* HgNa₂K₂As₂ (#166), (11-20) face, thickness t = 5.3 Å: HSE06 avg. NN distance rNN 2.834 Å, geometric slab thickness excluding atomic radii 3.341 Å, shortest interatomic distance 2.508 Å
* MoRh2 (Cmcm): r2SCAN elastic shear modulus 143 GPa, E-modulus 369 GPa